{"formula": "silver lead chloride (AgPb₂Cl₅)", "sg": "C2/c", "xc": "r²SCAN+rVV10", "calculated E_gap [eV]": 2.63}
{"formula": "barium aluminum silicide (Ba₄Al₃Si₅)", "sg": "P6̄m2", "xc": "DFT-r2SCAN", "mean imaginary part of the interband dielectric function from 800 to 2500 nm": 14}
{"formula": "strontium carbide (SrC₈)", "sg": "P6/mmm", "xc": "DFT-r2SCAN", "colour parameter L*": 80, "CIELAB a*": 2, "b*": 6, "CIE 1976 a,b chroma": 6}
{"formula": "Zr₉Ni₁₁ intermetallic", "sg": "I4/m", "xc": "DFT-r2SCAN", "ħω_p [eV]": 2.16, "rms Fermi velocity ⟨v_F²⟩^(1/2) [×10⁵ m/s]": 2.28, "figure of merit ρ_0λ [×10⁻¹⁶ Ω m²]": 25.7, "lowest plasma frequency ω_p [eV]": 2.10, "highest plasma frequency ω_p in any direction [eV]": 2.19, "ρ_0λ along the best axis [×10⁻¹⁶ Ω m²]": 25.3}
{"formula": "tantalum diantimonide", "sg": "C2/m", "xc": "DFT-PBEsol", "ρ(300 K) [μΩ-cm]": 44.8}
{"formula": "lithium yttrium molybdate", "sg": "P1̄", "xc": "r²SCAN shifted to the HSE06 gap", "long-wavelength refractive index": 2.06, "electronic contribution to the dielectric constant": 4.23, "589 nm refractive index": 2.11, "birefringence Δn at long wavelengths": 0.019, "birefringence (λ = 589 nm)": 0.020, "Abbe number": 28}
{"formula": "ordered Zr₀.₂Ti₀.₈N", "sg": "I4/m", "xc": "DFT-PBEsol", "a-axis length [Å]": 6.778, "c-axis length [Å]": 4.297}
{"formula": "potassium sodium chromium hydride (K₂NaCrH₆)", "sg": "Fm3̄m", "case": "(1 1 0) facet, 8.5 Å thick film", "xc": "DFT-PBEsol", "surface energy [J/m^2]": 0.48}
{"formula": "RbCrF6", "sg": "R-3", "case": "-2.4% biaxial strain in the (0001) plane", "xc": "DFT-PBEsol", "lowest ω_opt(Γ) (< 0 if imaginary) [1/cm]": 58.64}
{"formula": "LaScPt₂Zn intermetallic", "sg": "I4̄m2", "case": "ε_biax = -3% in the (001) plane", "xc": "DFT-HSE06", "lowest ω_opt(Γ) (< 0 if imaginary) [1/cm]": 76.39}
{"formula": "lithium magnesium oxide (Li₆MgO₄)", "sg": "P4₂/nmc", "xc": "DFT-r2SCAN", "m*_DOS (electrons) [m_e]": 0.65, "conduction-band effective DOS at room temperature [per cm³]": 1.3e+19, "splitting between the lowest and second-lowest conduction bands [eV]": 0.68, "m_h [m_e]": 3.4, "hole density-of-states effective mass [m_e]": 7.4, "effective density of states at the valence band edge at room temperature [per cm³]": 5.1e+20}
{"formula": "lutetium aluminum silicide (LuAlSi)", "sg": "Cmcm", "xc": "DFT-r2SCAN", "remark": "metallic, and in good metals electrons carry most of the heat", "Wiedemann–Franz estimate of κ_e at room temperature [W/(m K)]": 51, "ratio of bulk modulus to shear modulus": 1.37, "speed of longitudinal sound waves [km/s]": 5.32, "speed of sound (transverse waves) [km/s]": 3.24, "Debye sound velocity v_D [km/s]": 3.57, "θ_Debye [K]": 404, "minimum lattice thermal conductivity κ_min [W/(m K)]": 0.94}
{"formula": "CaAuInGa intermetallic", "sg": "Cmc2₁", "xc": "DFT-r2SCAN", "mean Bader effective charge Q_B of Ca [e]": 1.39, "mean Bader effective charge Q_B of Au [e]": -1.33, "mean Bader effective charge Q_B of In [e]": 0.02, "mean Bader effective charge Q_B of Ga [e]": -0.08}
{"formula": "Ba₂Sn₃Bi₂ intermetallic", "sg": "C2/m", "xc": "r²SCAN+rVV10", "ħω_p [eV]": 3.73, "rms Fermi velocity ⟨v_F²⟩^(1/2) [×10⁵ m/s]": 6.03, "figure of merit ρ_0λ [×10⁻¹⁶ Ω m²]": 23.5, "lowest plasma frequency ω_p [eV]": 1.94, "highest plasma frequency ω_p in any direction [eV]": 5.43, "ρ_0λ along the best axis [×10⁻¹⁶ Ω m²]": 12.2}
{"formula": "ordered Mg₁.₅Zn₀.₅PbS₂Se", "sg": "P1", "case": "ε_biax = -1.5% in the (001) plane", "xc": "DFT-PBEsol", "volume [Å³/atom]": 25.7}
{"formula": "PtS2Cl2", "sg": "C2/m", "case": "+2.4% uniaxial strain along [010], other dimensions held", "xc": "vdW-DF-cx", "lowest ω_opt(Γ) (< 0 if imaginary) [1/cm]": 102.0}